{"compound": "YPt2In", "space_group": "P21/m", "method": "DFT-r2SCAN", "reflectance (450 nm) [%]": 54, "reflectance (550 nm) [%]": 57, "reflectance (633 nm) [%]": 57, "reflectance (650 nm) [%]": 57}